r2SCAN+rVV10 predicts that Fm-3m Co(100) on R-3c AlF3(01-12) has a closest atomic contact across the interface of 2.07 Å and an interfacial dipole of -0.30 eV.
r2SCAN+rVV10 predicts that Fm-3m Ag(111) on Cc Cu2GeS3(010) has a closest atomic contact across the interface of 2.51 Å and an interfacial dipole of -0.56 eV.
r2SCAN+rVV10 gives GdNbO₄(110) with a SiO₂(001) [P4₁2₁2] overlayer a closest atomic contact across the interface of 1.64 Å.
r2SCAN+rVV10 gives RuGe(110) with a Ta₂Se₃(101̄) overlayer a closest atomic contact across the interface of 2.52 Å and an interfacial dipole of -0.519 eV.
r2SCAN+rVV10 gives InAs(100) with a LaP(100) overlayer a closest atomic contact across the interface of 2.28 Å and an interfacial dipole of -2.13 eV.
r2SCAN+rVV10 gives InGaO₃(112̄0) with a ScSb(100) overlayer a closest atomic contact across the interface of 2.08 Å and an interfacial dipole of 0.567 eV.
r2SCAN+rVV10 predicts that I-42d SiO2(110) on C2/c Ta2O5(111) has a closest atomic contact across the interface of 1.66 Å.
r2SCAN+rVV10 predicts that SrSe(100) with a HgIn(112̄0) overlayer has a closest atomic contact across the interface of 2.90 Å and an interfacial dipole of 1.18 eV.